Simulation summary

[r2SCAN] RbCuHF6 [P1]: hole effective mass along a direction 5° from [1−10] = 14 m_0
[WC] L12 NbCo3 [Pm-3m]: atomic volume = 11.6 A^3/atom
[r2SCAN+rVV10] AlSbO3 [R-3], at 300 K: third-order force as a percentage of the second-order force for classical thermal displacements = 14, percent of heat-carrying phonon scattering due to four-phonon processes = 2, percentage contribution of tunneling to thermal conductivity = 1
[r2SCAN] SrTiF6·2H2O [P21/c]: r²SCAN energy gap without spin-orbit interaction = 4.79 eV
[r2SCAN] alpha-Al2O3 [R-3c], Mg on Al's site next to Mg on Al's site: binding energy Eb (energy released on pairing) for Mg_{Al}^× + Mg_{Al}^× ⇌ (Mg_{Al}–Mg_{Al})^× = 0.15 eV, binding energy Eb (energy released on pairing) for Mg_{Al}′ + Mg_{Al}^× ⇌ (Mg_{Al}–Mg_{Al})′ = 0.07 eV, binding energy Eb (energy released on pairing) for Mg_{Al}′ + Mg_{Al}′ ⇌ (Mg_{Al}–Mg_{Al})′′ = -0.49 eV
[r2SCAN with HSE06 band edges] CuGaSeS [I212121], missing Ga atom (V_{Ga}), in the growth that favours it most (remark: further charges may be stable): defect formation energy E^f for a mid-gap Fermi level = 1.68 eV
[r2SCAN] NaCaIrH6 [F-43m], at 300 K: lattice thermal conductivity κL = 8.7 W m⁻¹ K⁻¹, lattice contribution to thermal conductivity in the isotopically pure limit = 8.8 W m⁻¹ K⁻¹, lattice thermal conductivity at a grain size of 100 nm = 5.6 W m⁻¹ K⁻¹, thermal diffusivity due to phonons = 4.4 mm²/s, ρc_v = 1.97 MJ/(m³ K)
[r2SCAN] CaAlO(BO3) [Ccc2]: position of the strongest Raman peak = 503 cm⁻¹, strongest Raman peak area as % of total spectral area = 18, scattering efficiency of the strongest Raman line = 10 ×10⁻⁹ per cm per sr, total Raman scattering efficiency = 56 ×10⁻⁹ per cm per sr, mean ε∞ = 2.55
[r2SCAN] ScZn2 [P-62m]: CIELAB lightness = 82, CIELAB a* = -3, b* = 8, chroma (C*ab) = 9
[r2SCAN+rVV10] C8H16Br2CuN8O2 [P21/c]: atomic volume = 10.3 A^3/atom
[r2SCAN] Ba3Ge6O9N4 [P3]: Fröhlich α (electrons) = 2.35, electron-polaron binding energy Eb = 106 meV, effective mass of the electron polaron = 0.63 m_0, Fröhlich electron-phonon coupling parameter for holes = 11.8, average ħω_LO = 44 meV
[r2SCAN] CaCo2RhSi2 [Imma]: density of states at the Fermi level = 0.48 per eV per atom
[r2SCAN+rVV10] C7H10N2O [Pca21]: effective mass of electrons = 4.20 m_0
[PET-OMAD-S (machine-learned potential)] Sr2Ir4InGe3 [C222], As incorporated on the Ge sublattice (As_{Ge}) (4-fold site), 1 in 9: substitution energy = 0.16 eV
[r2SCAN+rVV10] Ba2IrZn [R3m]: shear modulus of elasticity = 6.3 GPa, elastic modulus (E) = 17.1 GPa, Poisson's coefficient ν = 0.37, density = 6.13 g/cm3, bulk modulus (K) = 17.6 GPa, AU = 9.8
[r2SCAN] Co2GaAl [Fm-3m]: d ln M/d ln V = 4.28, bulk modulus (K) = 175 GPa
[vdW-DF3-opt1] V5S4 [I4/m]: N(E) within ~0.2 eV of EF = 0.618 states/eV per atom
[r2SCAN with HSE06 band edges] Mg2SnSiP4 [I-4], Mg-on-Sn antisite (Mg_{Sn}) (remark: further charges may be stable): number of unpaired electrons per defect of charge -1 = 1, number of unpaired electrons per defect of charge -2 = 0.00
[PBEsol] CsLuCdSe3 [Cmcm], on the lattice of CsLuCdTe3: effective mass of electrons = 0.21 m_0
[r2SCAN+rVV10 shifted to the HSE06 gap] ordered NaI0.8Cl0.2 [I4/mmm]: refractive index at 589 nm (E ⊥ c) = 1.85, nc(589 nm) = 1.84
[r2SCAN] KSc2F7 [Cmmm] (remark: has imaginary modes): minimum phonon frequency (negative if imaginary) = -40 cm⁻¹, phonon cutoff frequency = 651 cm⁻¹, ωLO,max at Γ = 651 cm⁻¹
[r2SCAN] Cu6InO8 [Fm-3m], neutral missing Cu atom (V_{Cu}), Cu-rich: formation energy without structural relaxation = 3.46 eV, change in net magnetic moment = -2.8 Bohr magnetons
[r2SCAN] LaRuSn [Pnma]: real part of the dielectric function at 633 nm = 3.0, dielectric loss factor ε″ at 633 nm wavelength = 15
[r2SCAN+rVV10] NdSbTe [P4/nmm] (remark: has imaginary modes; may be too low, without LO-TO splitting): phonon cutoff frequency = 147 cm⁻¹